r2SCAN+SOC gives holes in ZnGaON in Pca2_1 a Seebeck coefficient at 600 K (doping 1e+18 per cm³) of 700 μV/K, a Seebeck coefficient at 600 K (doping 1e+19 per cm³) of 502 μV/K, a Seebeck coefficient at 600 K (doping 1e+20 per cm³) of 306 μV/K and a Seebeck coefficient at 600 K (doping 1e+21 per cm³) of 132 μV/K. hybrid DFT (HSE06) gives electrons in Ba2TbSbO6 in Fm-3m a Seebeck coefficient at 600 K (doping 1e+18 per cm³) of -459 μV/K, a Seebeck coefficient at 600 K (doping 1e+19 per cm³) of -266 μV/K and a Seebeck coefficient at 600 K (doping 1e+20 per cm³) of -109 μV/K. r2SCAN+SOC gives holes in barium terbium niobium oxide (Ba2TbNbO6) in I4/m a Seebeck coefficient at 600 K (doping 1e+18 per cm³) of 844 μV/K, a Seebeck coefficient at 600 K (doping 1e+19 per cm³) of 645 μV/K, a Seebeck coefficient at 600 K (doping 1e+20 per cm³) of 447 μV/K and a Seebeck coefficient at 600 K (doping 1e+21 per cm³) of 249 μV/K. r2SCAN+SOC predicts that holes in lanthanum bismuth oxide (LaBiO4) in I4_1/a has a Seebeck coefficient at 600 K (doping 1e+18 per cm³) of 826 μV/K, a Seebeck coefficient at 600 K (doping 1e+19 per cm³) of 628 μV/K, a Seebeck coefficient at 600 K (doping 1e+20 per cm³) of 430 μV/K and a Seebeck coefficient at 600 K (doping 1e+21 per cm³) of 231 μV/K. HSE06+SOC predicts that electrons in lutetium tantalum oxide (Lu3TaO7) in P-1 has a Seebeck coefficient at 600 K (doping 1e+18 per cm³) of -711 μV/K, a Seebeck coefficient at 600 K (doping 1e+19 per cm³) of -513 μV/K, a Seebeck coefficient at 600 K (doping 1e+20 per cm³) of -315 μV/K and a Seebeck coefficient at 600 K (doping 1e+21 per cm³) of -127 μV/K. r2SCAN+SOC predicts that holes in TlTmSe2 in R-3m has a Seebeck coefficient at 600 K (doping 1e+18 per cm³) of 432 μV/K, a Seebeck coefficient at 600 K (doping 1e+19 per cm³) of 241 μV/K and a Seebeck coefficient at 600 K (doping 1e+20 per cm³) of 90 μV/K. r2SCAN+SOC gives holes in K2Au2SnS4 in P-1 a Seebeck coefficient at 600 K (doping 1e+18 per cm³) of 622 μV/K, a Seebeck coefficient at 600 K (doping 1e+19 per cm³) of 424 μV/K, a Seebeck coefficient at 600 K (doping 1e+20 per cm³) of 231 μV/K and a Seebeck coefficient at 600 K (doping 1e+21 per cm³) of 65 μV/K. r2SCAN+SOC gives electrons in yttrium aluminum titanium oxide (YAlTiO5) in Pbam a Seebeck coefficient at 600 K (doping 1e+18 per cm³) of -673 μV/K, a Seebeck coefficient at 600 K (doping 1e+19 per cm³) of -475 μV/K, a Seebeck coefficient at 600 K (doping 1e+20 per cm³) of -280 μV/K and a Seebeck coefficient at 600 K (doping 1e+21 per cm³) of -107 μV/K. r2SCAN+SOC gives holes in copper phosphide (CuP10) in P-1 (remark: The undoped crystal's own electrons and holes change the coefficient by 10 μV/K or more up to 10¹⁸ per cm³ at 900 K, and the second set's often at heavier doping and lower temperature too. Those values hang on the gap, and on giving electrons and holes the same relaxation time. r2SCAN usually makes a gap too narrow. HSE06 gives these bands a gap of 1.67 eV) a Seebeck coefficient at 600 K (doping 1e+18 per cm³) of 665 μV/K, a Seebeck coefficient at 600 K (doping 1e+19 per cm³) of 467 μV/K, a Seebeck coefficient at 600 K (doping 1e+20 per cm³) of 267 μV/K and a Seebeck coefficient at 600 K (doping 1e+21 per cm³) of 61 μV/K. r2SCAN+SOC gives holes in barium indium tantalum oxide (BaInTaO5) in C2/c a Seebeck coefficient at 600 K (doping 1e+18 per cm³) of 760 μV/K, a Seebeck coefficient at 600 K (doping 1e+19 per cm³) of 561 μV/K, a Seebeck coefficient at 600 K (doping 1e+20 per cm³) of 363 μV/K and a Seebeck coefficient at 600 K (doping 1e+21 per cm³) of 166 μV/K. HSE06+SOC predicts that electrons in zinc scandium rhodium oxide (ZnScRhO4) in Imma has a Seebeck coefficient at 600 K (doping 1e+18 per cm³) of -518 μV/K, a Seebeck coefficient at 600 K (doping 1e+19 per cm³) of -322 μV/K, a Seebeck coefficient at 600 K (doping 1e+20 per cm³) of -147 μV/K and a Seebeck coefficient at 600 K (doping 1e+21 per cm³) of -88 μV/K. r2SCAN+SOC gives holes in cuprostibite (Cu2Sb) (remark: The undoped crystal's own electrons and holes change the coefficient by 10 μV/K or more up to 10²¹ per cm³ at 300 K, up to 10²¹ at 600 K and up to 10²¹ at 900 K, and the second set's often at heavier doping and lower temperature too. Those values hang on the overlap, and on giving electrons and holes the same relaxation time. r2SCAN can close a real gap) a Seebeck coefficient at 600 K (doping 1e+18 per cm³) of 3 μV/K, a Seebeck coefficient at 600 K (doping 1e+19 per cm³) of 3 μV/K, a Seebeck coefficient at 600 K (doping 1e+20 per cm³) of 3 μV/K and a Seebeck coefficient at 600 K (doping 1e+21 per cm³) of 3 μV/K.